Computed values

crystal; symmetry; theory; result
TiTaCu2Si4; P4mm, No. 99; r²SCAN; "plasma frequency 3.04 eV; rms band velocity at the Fermi level 5.40 ×10⁵ m/s; product of resistivity and mean free path 29.7 ×10⁻¹⁶ Ω m²; ħω_p,min 1.55 eV; largest principal plasma frequency 3.56 eV; resistivity × MFP along the best axis 21.9 ×10⁻¹⁶ Ω m²"
Ti3Mn2Ga; P4/mmm, No. 123; r²SCAN; "plasma frequency 3.21 eV; rms band velocity at the Fermi level 3.62 ×10⁵ m/s; product of resistivity and mean free path 18.8 ×10⁻¹⁶ Ω m²; ħω_p,min 1.82 eV; largest principal plasma frequency 3.72 eV; resistivity × MFP along the best axis 14.2 ×10⁻¹⁶ Ω m²"
Y2Fe2C3; C2/m; r²SCAN; "plasma frequency 2.27 eV; rms band velocity at the Fermi level 2.32 ×10⁵ m/s; product of resistivity and mean free path 24.0 ×10⁻¹⁶ Ω m²; ħω_p,min 1.50 eV; largest principal plasma frequency 2.84 eV; resistivity × MFP along the best axis 15.6 ×10⁻¹⁶ Ω m²"
Y2IrCu; Fm-3m, No. 225; r²SCAN; "plasma frequency 5.00 eV; rms band velocity at the Fermi level 5.84 ×10⁵ m/s; product of resistivity and mean free path 11.8 ×10⁻¹⁶ Ω m²"
La2InSi2; Pbam; r²SCAN; "plasma frequency 2.55 eV; rms band velocity at the Fermi level 4.22 ×10⁵ m/s; product of resistivity and mean free path 33.4 ×10⁻¹⁶ Ω m²; ħω_p,min 1.79 eV; largest principal plasma frequency 3.38 eV; resistivity × MFP along the best axis 18.4 ×10⁻¹⁶ Ω m²"
Ba2ScPt4Ga3; P-4m2, No. 115; r²SCAN; "plasma frequency 3.62 eV; rms band velocity at the Fermi level 4.36 ×10⁵ m/s; product of resistivity and mean free path 18.0 ×10⁻¹⁶ Ω m²; ħω_p,min 1.98 eV; largest principal plasma frequency 4.21 eV; resistivity × MFP along the best axis 13.7 ×10⁻¹⁶ Ω m²"
Sr4Mn3Ge3O15; P6_3/m, No. 176; r2SCAN+U; "plasma frequency 0.71 eV; rms band velocity at the Fermi level 1.27 ×10⁵ m/s; product of resistivity and mean free path 135 ×10⁻¹⁶ Ω m²; ħω_p,min 0.61 eV; largest principal plasma frequency 0.88 eV; resistivity × MFP along the best axis 106 ×10⁻¹⁶ Ω m²"
La2Rh2Pd4B; P4/mmm; r²SCAN; "plasma frequency 3.30 eV; rms band velocity at the Fermi level 5.93 ×10⁵ m/s; product of resistivity and mean free path 28.9 ×10⁻¹⁶ Ω m²; ħω_p,min 2.45 eV; largest principal plasma frequency 3.65 eV; resistivity × MFP along the best axis 23.5 ×10⁻¹⁶ Ω m²"
Mg3Pt2Zn4; P-3m1, No. 164; r²SCAN; "plasma frequency 6.73 eV; rms band velocity at the Fermi level 10.4 ×10⁵ m/s; product of resistivity and mean free path 11.7 ×10⁻¹⁶ Ω m²; ħω_p,min 5.55 eV; largest principal plasma frequency 7.24 eV; resistivity × MFP along the best axis 10.1 ×10⁻¹⁶ Ω m²"
BaAu6Ge4; P1, No. 1; r²SCAN; "plasma frequency 3.37 eV; rms band velocity at the Fermi level 5.70 ×10⁵ m/s; product of resistivity and mean free path 25.9 ×10⁻¹⁶ Ω m²; ħω_p,min 3.06 eV; largest principal plasma frequency 3.72 eV; resistivity × MFP along the best axis 21.3 ×10⁻¹⁶ Ω m²"
In5GaSn4; P4/mmm, No. 123; r²SCAN; "plasma frequency 9.53 eV; rms band velocity at the Fermi level 13.6 ×10⁵ m/s; product of resistivity and mean free path 7.66 ×10⁻¹⁶ Ω m²; ħω_p,min 9.17 eV; largest principal plasma frequency 10.19 eV; resistivity × MFP along the best axis 6.85 ×10⁻¹⁶ Ω m²"
La5CoAu2; Pbam, No. 55; r²SCAN; "plasma frequency 2.27 eV; rms band velocity at the Fermi level 2.29 ×10⁵ m/s; product of resistivity and mean free path 23.7 ×10⁻¹⁶ Ω m²; ħω_p,min 1.84 eV; largest principal plasma frequency 2.80 eV; resistivity × MFP along the best axis 17.1 ×10⁻¹⁶ Ω m²"
LaY2Pd2; P4/mbm; r²SCAN; "plasma frequency 2.83 eV; rms band velocity at the Fermi level 2.59 ×10⁵ m/s; product of resistivity and mean free path 17.1 ×10⁻¹⁶ Ω m²; ħω_p,min 2.61 eV; largest principal plasma frequency 3.23 eV; resistivity × MFP along the best axis 13.7 ×10⁻¹⁶ Ω m²"
Pd4Cu7Au; P-3m1; r²SCAN; "plasma frequency 6.55 eV; rms band velocity at the Fermi level 8.42 ×10⁵ m/s; product of resistivity and mean free path 9.85 ×10⁻¹⁶ Ω m²; ħω_p,min 6.53 eV; largest principal plasma frequency 6.56 eV; resistivity × MFP along the best axis 9.51 ×10⁻¹⁶ Ω m²"
La3AuAl3Ge2; P-62m, No. 189; r²SCAN; "plasma frequency 2.73 eV; rms band velocity at the Fermi level 3.70 ×10⁵ m/s; product of resistivity and mean free path 26.4 ×10⁻¹⁶ Ω m²; ħω_p,min 2.06 eV; largest principal plasma frequency 3.01 eV; resistivity × MFP along the best axis 23.0 ×10⁻¹⁶ Ω m²"
Ca2LaNi; Cmcm, No. 63; r²SCAN; "plasma frequency 2.13 eV; rms band velocity at the Fermi level 2.36 ×10⁵ m/s; product of resistivity and mean free path 27.5 ×10⁻¹⁶ Ω m²; ħω_p,min 1.98 eV; largest principal plasma frequency 2.32 eV; resistivity × MFP along the best axis 23.2 ×10⁻¹⁶ Ω m²"
SrP2; P21/m; r²SCAN; "plasma frequency 2.71 eV; rms band velocity at the Fermi level 5.63 ×10⁵ m/s; product of resistivity and mean free path 41.9 ×10⁻¹⁶ Ω m²; ħω_p,min 1.62 eV; largest principal plasma frequency 4.01 eV; resistivity × MFP along the best axis 23.0 ×10⁻¹⁶ Ω m²"
MgPt2AuO6; Cmmm; r²SCAN; "plasma frequency 2.32 eV; rms band velocity at the Fermi level 3.29 ×10⁵ m/s; product of resistivity and mean free path 31.1 ×10⁻¹⁶ Ω m²; ħω_p,min 1.21 eV; largest principal plasma frequency 3.14 eV; resistivity × MFP along the best axis 18.6 ×10⁻¹⁶ Ω m²"
La3MgCo8; R3m, No. 160; r²SCAN; "plasma frequency 1.68 eV; rms band velocity at the Fermi level 1.68 ×10⁵ m/s; product of resistivity and mean free path 33.9 ×10⁻¹⁶ Ω m²; ħω_p,min 1.21 eV; largest principal plasma frequency 1.87 eV; resistivity × MFP along the best axis 28.4 ×10⁻¹⁶ Ω m²"
Ti3Fe5P4; Pm, No. 6; r²SCAN; "plasma frequency 1.30 eV; rms band velocity at the Fermi level 1.37 ×10⁵ m/s; product of resistivity and mean free path 42.7 ×10⁻¹⁶ Ω m²; ħω_p,min 0.88 eV; largest principal plasma frequency 1.63 eV; resistivity × MFP along the best axis 29.7 ×10⁻¹⁶ Ω m²"
Sn6As2Se3S; C2/m, No. 12; r2SCAN+rVV10; "plasma frequency 3.99 eV; rms band velocity at the Fermi level 6.23 ×10⁵ m/s; product of resistivity and mean free path 21.1 ×10⁻¹⁶ Ω m²; ħω_p,min 3.41 eV; largest principal plasma frequency 4.27 eV; resistivity × MFP along the best axis 19.0 ×10⁻¹⁶ Ω m²"
Hf3TaNi2; Fmm2, No. 42; r²SCAN; "plasma frequency 2.74 eV; rms band velocity at the Fermi level 2.62 ×10⁵ m/s; product of resistivity and mean free path 18.3 ×10⁻¹⁶ Ω m²; ħω_p,min 2.25 eV; largest principal plasma frequency 3.14 eV; resistivity × MFP along the best axis 14.0 ×10⁻¹⁶ Ω m²"
La10Sn3Ge3; P-62m; r²SCAN; "plasma frequency 1.55 eV; rms band velocity at the Fermi level 2.10 ×10⁵ m/s; product of resistivity and mean free path 48.0 ×10⁻¹⁶ Ω m²; ħω_p,min 1.54 eV; largest principal plasma frequency 1.57 eV; resistivity × MFP along the best axis 44.1 ×10⁻¹⁶ Ω m²"
CoPt5Zn4; P4/mmm, No. 123; r²SCAN; "plasma frequency 6.33 eV; rms band velocity at the Fermi level 8.50 ×10⁵ m/s; product of resistivity and mean free path 11.7 ×10⁻¹⁶ Ω m²; ħω_p,min 6.31 eV; largest principal plasma frequency 6.34 eV; resistivity × MFP along the best axis 11.1 ×10⁻¹⁶ Ω m²"
HfNb2Si; Cmcm, No. 63; r²SCAN; "plasma frequency 3.12 eV; rms band velocity at the Fermi level 2.96 ×10⁵ m/s; product of resistivity and mean free path 17.0 ×10⁻¹⁶ Ω m²; ħω_p,min 2.63 eV; largest principal plasma frequency 3.44 eV; resistivity × MFP along the best axis 14.7 ×10⁻¹⁶ Ω m²"
Sc3Cu3GeSi2; P-62m, No. 189; r²SCAN; "plasma frequency 2.18 eV; rms band velocity at the Fermi level 4.19 ×10⁵ m/s; product of resistivity and mean free path 44.8 ×10⁻¹⁶ Ω m²; ħω_p,min 1.76 eV; largest principal plasma frequency 2.83 eV; resistivity × MFP along the best axis 27.3 ×10⁻¹⁶ Ω m²"
BaRh3Ge2; Imma, No. 74; r²SCAN; "plasma frequency 3.72 eV; rms band velocity at the Fermi level 5.57 ×10⁵ m/s; product of resistivity and mean free path 20.9 ×10⁻¹⁶ Ω m²; ħω_p,min 2.44 eV; largest principal plasma frequency 5.41 eV; resistivity × MFP along the best axis 10.4 ×10⁻¹⁶ Ω m²"
Ho2BiO2; I4/mmm, No. 139; r²SCAN; "plasma frequency 4.88 eV; rms band velocity at the Fermi level 12.6 ×10⁵ m/s; product of resistivity and mean free path 26.0 ×10⁻¹⁶ Ω m²; ħω_p,min 0.28 eV; largest principal plasma frequency 5.98 eV; resistivity × MFP along the best axis 17.3 ×10⁻¹⁶ Ω m²"
Ca2Cu5Al12; R-3m, No. 166; r²SCAN; "plasma frequency 4.26 eV; rms band velocity at the Fermi level 6.09 ×10⁵ m/s; product of resistivity and mean free path 17.9 ×10⁻¹⁶ Ω m²; ħω_p,min 3.51 eV; largest principal plasma frequency 5.47 eV; resistivity × MFP along the best axis 11.9 ×10⁻¹⁶ Ω m²"
TbRu2Ge2; I4/mmm, No. 139; r²SCAN; "plasma frequency 4.44 eV; rms band velocity at the Fermi level 5.65 ×10⁵ m/s; product of resistivity and mean free path 14.9 ×10⁻¹⁶ Ω m²; ħω_p,min 3.81 eV; largest principal plasma frequency 5.49 eV; resistivity × MFP along the best axis 10.3 ×10⁻¹⁶ Ω m²"
Tl2Rh2USe6; C2/m, No. 12; r2SCAN+rVV10; "plasma frequency 1.20 eV; rms band velocity at the Fermi level 2.29 ×10⁵ m/s; product of resistivity and mean free path 86.8 ×10⁻¹⁶ Ω m²; ħω_p,min 0.86 eV; largest principal plasma frequency 1.66 eV; resistivity × MFP along the best axis 50.9 ×10⁻¹⁶ Ω m²"
LaRh2Al3; Cmcm, No. 63; r²SCAN; "plasma frequency 3.74 eV; rms band velocity at the Fermi level 4.69 ×10⁵ m/s; product of resistivity and mean free path 17.3 ×10⁻¹⁶ Ω m²; ħω_p,min 3.59 eV; largest principal plasma frequency 3.99 eV; resistivity × MFP along the best axis 15.6 ×10⁻¹⁶ Ω m²"